We ran Boltzmann equation in r2SCAN on monoclinic Eu1 Mg1 O8 Si2 Sr2 [#14] (temperature: 300) and found that its mean width of the phonons, as a share of their frequency, in r2SCAN at 300 K is 3.8 % and its share of the lattice thermal conductivity that is tunnelling between modes at 300 K by the Boltzmann equation in r2SCAN is 44.71 %.